{"compound": "ordered Sc₀.₅Ga₀.₅N", "space_group": "R3̄m", "system": "on the lattice of ScInN2", "method": "r2SCAN+rVV10", "electron effective mass [m₀]": 0.57}
{"compound": "MnSe", "space_group": "P6₃/mmc", "method": "r2SCAN+rVV10", "electron effective mass [m₀]": 0.80}
{"compound": "LaSi₂TaO₈", "space_group": "I4̄m2", "method": "PBE", "remark": "doubtful", "electron effective mass [m₀]": 2.22}
{"compound": "GeC", "space_group": "R3̄m", "method": "LDA", "electron effective mass [m₀]": 0.31}
{"compound": "vacancy-ordered double perovskite Cs₂SnCl₆", "system": "+1% biaxial strain in the (001) plane", "method": "LDA", "electron effective mass [m₀]": 0.56}
{"compound": "MgSnN₂", "space_group": "I4̄2d", "method": "GLLB-SC", "electron effective mass [m₀]": 0.20}
{"compound": "YAlN₂", "space_group": "P3m1", "system": "-1.5% biaxial strain in the (0001) plane", "method": "r²SCAN", "electron effective mass [m₀]": 0.26}
{"compound": "K₂CN₂", "space_group": "C2/m", "method": "r2SCAN+rVV10", "electron effective mass [m₀]": 0.71}
{"compound": "Cs₂AuScI₆", "space_group": "P4/mmm", "method": "r2SCAN+rVV10", "electron effective mass [m₀]": 0.27}
{"compound": "ordered Ge₀.₂Si₀.₈C", "space_group": "R3m", "system": "on the lattice of SnSi4C5", "method": "PBE", "electron effective mass [m₀]": 0.37}
{"compound": "wurtzite SiGe", "space_group": "P63mc", "system": "-0.8% biaxial strain in the (0001) plane", "method": "GFN1-xTB (tight binding)", "electron effective mass [m₀]": 0.25}
{"compound": "CdTe", "system": "-3% uniaxial strain along [111], other dimensions held", "method": "revPBE+D3(BJ)", "electron effective mass [m₀]": 0.08, "measured": "unstrained CdTe (F-43m): electron mass = 0.096 m_e (298 K, density-of-states)"}
{"compound": "zinc-blende ZnS", "system": "+1.5% biaxial strain in the (001) plane", "method": "PBEsol", "electron effective mass [m₀]": 0.17, "measured": "unstrained ZnS (zincblende, F-43m): electron mass = 0.34 m_e (average mass at zone centre)"}
{"compound": "AlNbAs₂Br₂", "space_group": "Pm", "method": "PBE+D3(BJ)", "remark": "doubtful: the gap is so narrow that the bands may be inverted", "electron effective mass [m₀]": 0.49}
{"compound": "CdSiAs2", "space_group": "Pna21", "method": "r2SCAN+rVV10", "electron effective mass [m₀]": 0.10}
{"compound": "ordered Mg₀.₇₅Zn₀.₂₅O", "space_group": "Pm3̄m", "system": "-1% biaxial strain in the (001) plane", "method": "PBEsol", "electron effective mass [m₀]": 0.28}
{"compound": "antiperovskite Ca₃NSb", "system": "-3% biaxial strain in the (111) plane", "method": "PBE", "remark": "doubtful: the gap is so narrow that the bands may be inverted", "electron effective mass [m₀]": 0.12}
{"compound": "ordered AlP₀.₂₅As₀.₃₇₅Sb₀.₃₇₅", "space_group": "P3m1", "system": "+2.4% uniaxial strain along [0001]", "method": "PBE", "remark": "doubtful: the gap is so narrow that the bands may be inverted", "electron effective mass [m₀]": 0.20}
{"compound": "In2AlAs3", "space_group": "I-4m2", "method": "rSCAN", "electron effective mass [m₀]": 0.05}
{"compound": "YOBr", "space_group": "C2/m", "method": "r2SCAN+D4", "electron effective mass [m₀]": 2.02}
{"compound": "ScCuS₂", "space_group": "P3m1", "method": "PBEsol", "electron effective mass [m₀]": 0.67}
{"compound": "CdAlInSe₄", "space_group": "I4̄", "method": "PBEsol", "electron effective mass [m₀]": 0.14}
{"compound": "cubic BAs", "space_group": "F4̄3m", "system": "+1.2% biaxial strain in the (001) plane", "method": "r²SCAN", "electron effective mass [m₀]": 0.29}
{"compound": "B1 SrO", "method": "GLLB-SC", "electron effective mass [m₀]": 0.58, "measured": "electron mass = 0.77 m_e (polaron, Hall mobility)"}
{"compound": "c-BN", "system": "-1% biaxial strain in the (001) plane", "method": "LDA", "electron effective mass [m₀]": 0.38}
{"compound": "HfSe₂S", "space_group": "P2₁/m", "method": "r2SCAN+D4", "electron effective mass [m₀]": 0.32}
{"compound": "anatase TiO₂", "space_group": "I4₁/amd", "system": "at 7.5 GPa", "method": "revPBE", "electron effective mass [m₀]": 0.55, "measured": "TiO2 (anatase, I41/amd) at ambient pressure: electron mass = 1 m_e (approximate)"}
{"compound": "ordered Hf₀.₅Zr₀.₅O₂", "space_group": "R3̄m", "method": "PBE", "electron effective mass [m₀]": 0.84}
{"compound": "GaAlSb2", "space_group": "P-4m2", "method": "r²SCAN", "electron effective mass [m₀]": 0.13}
{"compound": "2H-PbI2", "space_group": "P-3m1", "system": "-3.6% biaxial strain in the (0001) plane", "method": "LDA", "electron effective mass [m₀]": 0.27}
{"compound": "α-BiBr", "space_group": "C2/m", "method": "r2SCAN+D4", "electron effective mass [m₀]": 0.27}
{"compound": "rock-salt CaSe", "system": "at 1.5 GPa", "method": "WC+SOC", "electron effective mass [m₀]": 0.36}